Eu2BN2I (P21/m)
functional: r2SCAN meta-GGA
atomic volume: 22.9 Å3/atom

Bi2Nb10O7 (I4/mmm)
functional: r2SCAN meta-GGA
atomic volume: 14.8 Å3/atom